Calculated properties

Compound, Symmetry, Theory, Remark, ω_max(Γ) [cm⁻¹]
TaO2, Pbca, DFT (r2SCAN), without LO-TO splitting, 790
CaZnO2, Cmcm, DFT (PBEsol), without LO-TO splitting, 622
Rb3ZnH5, I4/mcm, DFT (r2SCAN), without LO-TO splitting, 1541
SrRuTeO6, P312, MACE-MPA-0+D3(BJ) (machine-learned potential), without LO-TO splitting, 600
MnGe3SSe3, Cm, DFT (r2SCAN), not the ground state; without LO-TO splitting, 229
GaVO4, I-4, DFT (r2SCAN), without LO-TO splitting, 989
MoTeS4, P2/m, rVV10, doubtful: it relaxed to a cell whose proportions differ from the given one's by over 8%; without LO-TO splitting, 302
C31H16Br2N9, P-1, r2SCAN+D3(BJ), without LO-TO splitting, 3259